Calculated properties

- Sr₃P₁₄ (P2₁/c), self-trapped hole: r2SCAN trapping energy 0.08 eV, energy level above the valence band maximum 0.58 eV, structural distortion energy ΔE_dist 0.50 eV
- NbSbO4 (Pc): r2SCANh low-frequency dielectric constant 22.8
- CaCoGa₅ (P4/mmm): r2SCAN Co 3d electron count per atom (filled states) 8.0, mean energy of the filled cobalt 3d states measured from the Fermi level -1.64 eV, Ga 4s electron count per atom (filled states) 1.2, mean energy of the filled gallium 4s states measured from the Fermi level -6.16 eV, Ga 4p electron count per atom (filled states) 2.1, mean energy of the filled gallium 4p states measured from the Fermi level -3.31 eV
- Sc₂Pt₃Al (R3̄m): r2SCAN Vzz at the Sc nucleus 0.01 ×10²¹ V/m², Vzz at the Al nucleus -1.71 ×10²¹ V/m², EFG asymmetry parameter η at the Al site 0.00, magnitude of CQ(Al) 6.08 MHz, highest Al NQR frequency 1.82 MHz
- CaThBr₆ (Pmma), sheet, 2 ML: r2SCAN+D3(BJ) (remark: doubtful: a label or description may not fit the structure that was computed) cleavage energy 0.24 J/m²
- CoNiPd₂ (P6̄m2): SOGGA volume 12.6 A^3/atom
- CsLa₂CuSe₄ (Cmcm): r2SCAN+rVV10 rigidity modulus 23 GPa, elastic modulus (E) 59 GPa
- Sc₆SnBi₂Te₃ (C2/m): r2SCAN+rVV10 ΔEf -1.08 eV atom⁻¹
- Li₂Ti₃Bi₂Te₂ (P3̄m1), double counting: fixed, bands: r2scan, kelvin: 600: r2SCAN+DMFT at 600 K with a fixed double counting, paramagnetic DMFT bandgap Eg in the PM phase 0.0 eV, largest screened local moment along one axis from paramagnetic DMFT 1.16 μB, largest single-axis instantaneous local moment from dynamical mean-field theory 1.84 μB
- MgGaRhO4 (Imma): r2SCAN energy above the convex hull 0.0 meV per atom, cohesive energy 5.01 eV atom⁻¹, density ρ 5.93 g/cc
- potassium hexafluoroaurate (R3̄m): r2SCAN energy separation between the two highest valence bands 0.13 eV
- GdYAg₂O₄ (P3̄m1): r2SCAN ΔEf -2.43 eV atom⁻¹
- RbGaHf₂O₆ (P4/mmm), under an applied pressure of 5 GPa: HSE06@PBE calculated min. direct gap 3.452 eV
- Ba2Pd4AgBi3 (P-4m2): r2SCAN+rVV10 first-neighbor distance r(Pd–Bi) 2.73 Å, first-neighbor distance r(Pd–Ag) 2.74 Å, first-neighbor distance r(Ba–Ag) 3.61 Å
- r-BN (R3m), electrons: r2SCAN + spin-orbit coupling max. power factor/τ (T = 300 K) 18 ×10¹⁰ W/(m K² s), max. power factor/τ (T = 600 K) 51 ×10¹⁰ W/(m K² s), max. power factor/τ (T = 900 K) 97 ×10¹⁰ W/(m K² s)
- Cu₂MgSiSe₂S₂ (221̄) surface (C2): r2SCAN E_surf 0.52 J/m²